Calculated properties

FeCsO<sub>2</sub> (space group I-4) was studied in r²SCAN+U, where its unit cell volume equals 760.4 Å³, its number of atoms in the cell equals 40 and its volume per atom equals 19.01 Å³. NiMgN (space group P4/mmm) was studied in DFT (r2SCAN), where its unit cell volume (Z = 1) equals 34.15 Å³. Within hybrid DFT (HSE06), Ga<sub>2</sub>AgNaS<sub>4</sub> (space group I-42m) is found to have a cell volume V of 355.7 Å³ and a number of atoms in the cell of 16. Within DFT-PBE, In<sub>2</sub>Li<sub>2</sub>GeS<sub>6</sub> (space group Cc) is found to have a unit-cell volume (44 atoms) of 1041 Å³ and a volume per atom of 23.67 Å³.